DFT results

Crystal; Symmetry; System; measured; Method; Remark; Result
CrB-type LuGa; -; -; -; r2SCAN; -; "energy above hull 0.0 meV/atom; cohesive energy 4.27 eV/atom; states at Fermi level 0.54 per eV per atom; unenhanced Sommerfeld coefficient 2.56 mJ/(mol K²); density 9.24 g/cm³"
CaAu2Ge2; I4/mmm; -; -; r2SCAN; -; "vibrational entropy (50 K) 51.5 J/(mol K); vibrational entropy (100 K) 107.0 J/(mol K); vibrational entropy (200 K) 182.5 J/(mol K); vibrational entropy (298 K) 230.0 J/(mol K); vibrational entropy (600 K) 315.5 J/(mol K); vibrational entropy (1000 K) 379.0 J/(mol K)"
La₄GaSnO; Cmcm, orthorhombic; -; -; r2SCAN; -; "energy above hull 52 meV/atom; cohesive energy 4.88 eV/atom; states at Fermi level 0.72 per eV per atom; unenhanced Sommerfeld coefficient 11.97 mJ/(mol K²); density 6.21 g/cm³; formation energy with spin-orbit coupling -1.360 eV/atom"
Y2Ir2Ge; C2/c; -; -; r2SCAN; -; "energy above hull 5 meV/atom; cohesive energy 6.22 eV/atom; states at Fermi level 0.66 per eV per atom; unenhanced Sommerfeld coefficient 7.80 mJ/(mol K²); density 10.49 g/cm³; formation energy with spin-orbit coupling -0.940 eV/atom"
Cr₄ZnGeC₂; P-6m2, hexagonal; -; -; r2SCAN; -; "energy above hull 47 meV/atom; cohesive energy 4.32 eV/atom; states at Fermi level 0.44 per eV per atom; unenhanced Sommerfeld coefficient 8.24 mJ/(mol K²); density 6.40 g/cm³"
ordered Hg₀.₂₅Cd₀.₇₅Se₀.₅Te₀.₅; Cmm2, orthorhombic; -; -; PBEsol; -; "lowest optical phonon at the zone centre (negative if imaginary) 22.38 cm⁻¹; mean linear thermal expansion coefficient at 300 K 3.517 10⁻⁶/K; mean Grüneisen parameter at 300 K 0.376; heat capacity at constant pressure at 300 K 48.60 J/(mol K); entropy at 298.15 K 94.70 J/(mol K)"
La2Ni15In2; R-3m; -; -; r2SCAN; -; "energy above hull 83 meV/atom; cohesive energy 4.45 eV/atom; states at Fermi level 0.83 per eV per atom; unenhanced Sommerfeld coefficient 37.0 mJ/(mol K²); density 8.86 g/cm³"
MgCoGa₂; P2₁/c, monoclinic; -; -; r2SCAN+DMFT at 600 K with a fixed double counting; -; "magnetic ions' share of the states at the poorer edge of the gap by DMFT, taken as 0 if there is no gap or a wide band sets it 0.00 %; electronic heat capacity coefficient by DMFT 1.664 mJ/(mol K²)"
YFePdSi₂ (1 0 0); I-4m2, tetragonal; slab thickness = 5.9 Å; -; PBEsol+DMFT; -; electronic heat capacity coefficient γ 28.560 mJ/(mol K²)
SrAg₆Zn₂; P4/mmm, tetragonal; -; -; r2SCAN; -; "energy above hull 46 meV/atom; cohesive energy 2.55 eV/atom; states at Fermi level 0.34 per eV per atom; unenhanced Sommerfeld coefficient 7.29 mJ/(mol K²); density 8.23 g/cm³"
Nb₁₀Ga₆C; P-31m, trigonal; -; -; r2SCAN; -; "energy above hull 0.0 meV/atom; cohesive energy 5.73 eV/atom; states at Fermi level 0.61 per eV per atom; unenhanced Sommerfeld coefficient 24.5 mJ/(mol K²); density 8.25 g/cm³"
Y3Ag2; I4/mmm; -; -; r2SCAN; -; "energy above hull 13 meV/atom; cohesive energy 3.87 eV/atom; states at Fermi level 0.59 per eV per atom; unenhanced Sommerfeld coefficient 6.95 mJ/(mol K²); density 6.21 g/cm³"
BaFeRhP₂; I-4m2, tetragonal; -; -; PBEsol+DMFT; -; electronic heat capacity coefficient γ 5.590 mJ/(mol K²)
Ag4Zn8In; Pmm2; -; -; r2SCAN; -; "energy above hull 51 meV/atom; cohesive energy 1.97 eV/atom; states at Fermi level 0.24 per eV per atom; unenhanced Sommerfeld coefficient 7.3 mJ/(mol K²); density 8.35 g/cm³"
MgCdI4; P-3m1; temperature: 300; -; self-consistent phonons (a learned potential corrected by r2SCAN+rVV10, on DFT's structure as the potential relaxed it when warm); -; "vibrational free energy at 300 K by SCPH in a potential corrected to r2SCAN -68.2 meV per atom; vibrational entropy at 300 K by SCPH in a potential corrected to r2SCAN 284.4 J/(mol K); temperature from which it is stable by SCPH in a potential corrected to r2SCAN 0.0 K; anharmonicity σ, without zero-point motion, at 300 K by SCPH in a potential corrected to r2SCAN 0.34"
Cs₂MoBr₅I; I4mm, tetragonal; -1.5% isotropic strain within the (001) plane; -; PBEsol+DMFT; doubtful: the differences between the cells may be largely numerical noise or rounding; electronic heat capacity coefficient γ 135.18 mJ/(mol K²)
ThMn2Ge2; I4/mmm; -; -; r2SCAN; -; "isochoric heat capacity (50 K) 37.0 J/(mol K); isochoric heat capacity (100 K) 81.0 J/(mol K); isochoric heat capacity (200 K) 110.0 J/(mol K); isochoric heat capacity (298 K) 118.0 J/(mol K); isochoric heat capacity (600 K) 123.0 J/(mol K); isochoric heat capacity (1000 K) 124.0 J/(mol K)"
YCo; R-3m; -; -; r2SCAN+rVV10, harmonic, at constant volume; -; harmonic heat capacity at 298 K by r2SCAN 47.2 J/(mol K)
TiTaFeRu; P4mm, tetragonal; -; -; r2SCAN; -; "energy above hull 65 meV/atom; cohesive energy 6.30 eV/atom; states at Fermi level 0.55 per eV per atom; unenhanced Sommerfeld coefficient 5.16 mJ/(mol K²); density 11.06 g/cm³; formation energy with spin-orbit coupling -0.405 eV/atom"
tetragonal W₅Si₃; -; -; heat capacity = 181.38 J/(mol K) (298.15 K); r2SCAN, harmonic, at constant volume; -; harmonic heat capacity at 298 K by r2SCAN 177.6 J/(mol K)
Mg₄Pd₂Sn₃; C2/m, monoclinic; -; -; r2SCAN; -; "energy above hull 81 meV/atom; cohesive energy 3.13 eV/atom; states at Fermi level 0.35 per eV per atom; unenhanced Sommerfeld coefficient 7.56 mJ/(mol K²); density 5.99 g/cm³; formation energy with spin-orbit coupling -0.371 eV/atom"
TaNi₄P₂; P4₂/mnm, tetragonal; -; -; PBEsol+DMFT; -; electronic heat capacity coefficient γ 12.166 mJ/(mol K²)
CaLaAl₃O₇; Cmm2, orthorhombic; -; -; r2SCAN; -; "vibrational entropy (50 K) 14 J/(mol K); vibrational entropy (100 K) 53 J/(mol K); vibrational entropy (200 K) 139 J/(mol K); vibrational entropy (298 K) 215 J/(mol K); vibrational entropy (600 K) 385 J/(mol K); vibrational entropy (1000 K) 528 J/(mol K)"
CsMnO₄; Pnma, orthorhombic; -; -; r2SCAN; -; "vibrational entropy (50 K) 38.4 J/(mol K); vibrational entropy (100 K) 81.0 J/(mol K); vibrational entropy (200 K) 138.0 J/(mol K); vibrational entropy (298 K) 179.4 J/(mol K); vibrational entropy (600 K) 265.8 J/(mol K); vibrational entropy (1000 K) 337.2 J/(mol K)"